| Formula | Space group | Method | Calculated minimum direct band gap [eV] |
|---|---|---|---|
| rubidium lanthanum telluride (RbLaTe4) | P4/nbm | HSE | 1.85 |
| SrHBr | P6_3/mmc | GGA-PBE | 3.59 |